[r2SCAN+rVV10] monoclinic BaCa₂LaTe₄ (space group P2/m): mean energy of the filled tellurium 5s states measured from the Fermi level = -11.97 eV, n(Te 5p) per atom summed over filled states = 5.1, mean energy of the filled tellurium 5p states measured from the Fermi level = -3.62 eV